Computed values

Crystal; Symmetry; System; Functional; Remark; Result; experimental value
LiCr2F6; Pc; -; HSE; -; calculated energy gap 2.60 eV; -
BSF; P21/m; -; r2SCAN+rVV10; -; "B 2p electron count per atom (filled states) 1.3; B 2p-band center vs. VBM (occupied states) -4.69 eV; S 3p electron count per atom (filled states) 4.1; S 3p-band center vs. VBM (occupied states) -2.73 eV; F 2p electron count per atom (filled states) 5.5; F 2p-band center vs. VBM (occupied states) -5.37 eV"; -
Cu2O; Fd-3m; -; HSE; -; calculated energy gap 2.65 eV; Cu2O (cuprite, Pn-3m): band gap 2.2 eV
Sr2AuN; R-3m; -; r²SCAN; -; "maximum phonon frequency 428 1/cm; highest longitudinal-optic mode frequency at the Brillouin zone centre 426 1/cm; centroid of the phonon DOS 153 1/cm; first-moment Debye temperature 293 K; largest gap in the vibrational density of states (VDOS) 56 1/cm; zero-point energy correction 28.4 meV/atom"; -
Sr4IrPd; C2/c; -; r²SCAN; -; DOS(EF) 0.50 per eV per atom; -
ZnInPS; R3m; V(In) center, in the growth that favours it most; r2SCAN with HSE06 band edges; further charges may be stable; ΔHf (EF = E_VBM + Eg/2) 2.20 eV; -
Pd4Pt2Au; C2/m; -; r²SCAN; -; "Pd 4d PDOS at EF (states/eV/Pd atom) 1.40; Pt 5d PDOS at EF (states/eV/Pt atom) 1.81; Au 5d PDOS at EF (states/eV/Au atom) 0.43"; -
Au; Fm-3m; no spin; r²SCAN; -; "calculated density 18.65 g/cm^3; cohesive energy Ec 3.42 eV/atom; total density of states (TDOS) at EF 0.268 per eV per atom"; Au (Fm-3m): density 19.3 g/cm³ (pure), cohesive energy 3.81 eV per atom (0 K)
MnAl2Si; P42/mnm; gap: own, wavelength: 365, period: 100, width: 30, height: 250; r2SCAN, with independent particles; -; "film RI at 365 nm 3.95; Im(ñ) of the film at 365 nm 2.27"; -
FeWO4Cl; Pmmn; spins 90° spiral; LDA+U; -; "largest local magnetic moment (spin contribution) 3.830 μ_B; total energy with respect to the ferromagnetically initialised state -6.645 meV per Fe atom"; -
CsNaUCl6; P-31c; -; r2SCAN+U; -; "electric field gradient Vzz at Cs -3.43 ×10²¹ V/m²; asymmetry parameter η of the Cs EFG tensor 0.00; magnitude of the Cs quadrupole coupling constant 0.285 MHz; maximum cesium nuclear quadrupole resonance (NQR) frequency 0.061 MHz; electric field gradient Vzz at Na 0.074 ×10²¹ V/m²; asymmetry parameter η of the Na EFG tensor 0.00"; -
Y5IrRhO12; C2; -; vdW-DF-C09; -; "electronic DOS in a window of about ±0.4 eV centered on the Fermi energy 0.399 states/eV per atom; degree of spin polarisation around EF 0.49 %; largest local magnetic moment (spin contribution) 0.447 μ_B"; -